Calculated properties

Q: What does r2SCAN give for Ca3P3N7 (P2/c)?
A: The modulus of rigidity (G) is 50.6 GPa, the tensile modulus is 131 GPa, the Poisson's ratio ν is 0.29, the calculated density is 3.22 g/cm3, the K is 96.9 GPa and the universal anisotropy index A^U is 3.0.

Task: estimate the r2SCAN result for the (10-10) surface of TiNb4S8 (P63/mmc) (ending in half a plane of Nb over 2 S, 2 S, TiNb2, 2 S, 2 S, 2 Nb and 2 S).
Answer: specific surface energy 1.13 J/m^2

Q: What does r2SCAN+rVV10 give for MnC6H2O4N2·2H2O (P-1)?
A: The incompressibility is 31 GPa.

Task: estimate the PET-OMat-S (machine-learned potential) result for CuZrP2 (P4/nmm).
Answer: ΔEf -0.81 eV atom⁻¹

Q: What does r2SCAN+rVV10 give for C17H16N2O (P1)?
A: The CBM effective mass is 2.60 m_e.

Q: What does r2SCAN+U give for CaFe2(SeO3)4 (P1)?
A: The nearest-neighbour Se–O distance is 1.69 Å, the nearest-neighbour Fe–O distance is 1.97 Å and the nearest-neighbour Ca–O distance is 2.38 Å.

Task: estimate the r2SCAN with HSE06 band edges result for interstitial Ag in Na4AgF5 (Immm).
Answer: no. of unpaired electrons for defect charge +1 0.00, no. of unpaired electrons for defect charge 0 1 and no. of unpaired electrons for defect charge -1 0.00

Task: estimate the PBEsol0 result for tetragonal SrC2 (I4/mmm).
Answer: theoretical smallest direct gap 4.471 eV

Q: What does r2SCAN give for Sr8InGa2 (Imm2)?
A: The ħω_p is 1.27 eV, the RMS Fermi velocity is 2.70 ×10⁵ m/s, the ρλ is 87.8 ×10⁻¹⁶ Ω m², the plasma frequency along the direction where it is lowest is 1.03 eV, the largest principal plasma frequency is 1.53 eV and the best-axis ρλ is 59.0 ×10⁻¹⁶ Ω m².

Task: estimate the r2SCAN with HSE06 band edges result for Co on Ga's site in CdGaON (Pca21).
Answer: E(2+/1+) - E_VBM 0.38 eV, E_CBM - E(2+/1+) 1.27 eV, E(1+/0) - E_VBM 1.05 eV and E_CBM - E(1+/0) 0.60 eV

Q: What does r2SCAN+rVV10 shifted to the HSE06 gap give for RbHCl (P21/c)?
A: The long-wavelength index of refraction is 1.47, the high-frequency dielectric constant ε∞ is 2.16, the RI at 589 nm is 1.49, the optical anisotropy Δn in the long-wavelength limit is 0.018, the birefringence (λ = 589 nm) is 0.019 and the Abbe no. is 49.

Task: estimate the r2SCAN result for α-Tb2S3.
Answer: nearest-neighbour Tb–S distance 2.73 Å

Task: estimate the r2SCAN+U result for Ba3MnTa2O9 (P-3m1).
Answer: nearest-neighbour Ta–O distance 1.92 Å, nearest-neighbour Mn–O distance 2.18 Å and nearest-neighbour Ba–O distance 2.89 Å

Task: estimate the r2SCAN result for FeRhIr4 (Pmmm).
Answer: C44 206 GPa, C55 113 GPa and C66 222 GPa

Q: What does HSE06 give for NbCrMo (Imma)?
A: The ΔEf is 0.42 eV atom⁻¹.

Q: What does r2SCAN give for Ba2LaRhO6 (Fm-3m)?
A: The Curie temperature (Tc) is 247 K, the molecular-field ordering temperature is 313 K, the θCW is 313 K and the bandwidth of the spin-wave dispersion is 112 meV.